{"formula": "CaMn2SbO4", "sg": "C2/c", "xc": "HSE06", "maximum magnitude of the atomic-sphere moment μ(Mn) [Bohr magnetons]": 4.14}
{"formula": "Ta2Te", "sg": "P4/nmm", "xc": "r2SCAN+rVV10", "remark": "metallic, and in good metals electrons carry most of the heat", "electronic part of the thermal conductivity (WF law, r2SCAN, 300 K) [W/m·K]": 3.2, "B/G ratio": 2.53, "longitudinal elastic wave velocity (v_l) [km s⁻¹]": 2.98, "S-wave velocity V_S [km s⁻¹]": 1.52, "v_m [km s⁻¹]": 1.70, "Debye temperature (Θ_D) [K]": 182, "κ_min [W/m·K]": 0.43}
{"formula": "Sn3InRh4La2", "sg": "P-4m2", "xc": "r2SCAN", "electronic density of states N(E_F) with SO coupling [per eV per atom]": 0.68}
{"formula": "Al4Ir6Rh3Ag3", "sg": "Cm", "case": "at 4 GPa", "xc": "vdW-DF2", "calculated VBM–CBM gap [eV]": 0.0}